First-principles data

Crystal, Space group, Method, Remark, Total spin moment [μB per formula unit]
Sr2BiH, No. 123, r2SCAN+rVV10, -, 0.00
CaAl2TiN4, No. 166, HSE06, -, 0.00
RuCo4NiAl2, R-3m, PBEsol, another spin order may be lower, 6.66
RbLi3S2, No. 164, r2SCAN+rVV10, -, 0.00
HgS, No. 223, r2SCAN, -, 0.00
CsCaZrF7, Cmcm, r2SCAN, -, 0.00
HgPt2Se3, No. 164, r2SCAN, -, 0.00
LiVF3, No. 161, r2SCAN+U, -, 3.0
Ir3AuSn4, No. 14, r2SCAN, -, 0.00
Tl2NiGeO5, P21, r2SCAN+U, -, 0.00
MnZn3Se4, No. 111, r2SCAN+rVV10, -, 0.00
BaTe3, No. 113, r2SCAN+rVV10, -, 0.00
Cu4ZnCoPb2Se8, Amm2, PBEsol, another spin order may be lower, 1.51
RuCoSi2, No. 4, PBEsol, other calculations of this phase find no net moment, 0.71
CuSiO3, No. 51, HSE06, not the ground state, 1.0
Ta2SbO6F, Imma, r2SCAN+rVV10, -, 0.00
Fe7GaAl4, No. 164, mBEEF, -, 14.96
K2Pa2USe6, No. 12, r2SCAN+rVV10, -, 6.00
Cs3NaCoH6, R-3m, r2SCAN, -, 0.00
stannite Cu2HgSiTe4, No. 121, r2SCAN+rVV10, -, 0.00
MnRuIn2Sn2, P4212, PBEsol, another spin order may be lower, 2.98
La4Ga4H, Cm, r2SCAN, -, 0.00
Pt2SnGe, No. 187, r2SCAN, -, 0.00
ThSiN3, No. 14, r2SCAN, -, 0.00
L12 FePt3, Pm-3m, AM05, not the ground state, 4.31
Cl2O3, No. 4, r2SCAN+D4, -, 0.00
Co2Si, No. 225, r2SCAN-L, -, 0.34
NaZn2InS4, No. 166, r2SCAN, -, 0.00
Bi3SbO7, P-1, r2SCAN, -, 0.00
AlNb3O6, No. 182, HSE06, -, 0.00
YTi2Pt2, No. 139, r2SCAN, -, 0.00
NbPd5Ag2, No. 139, r2SCAN, -, 0.00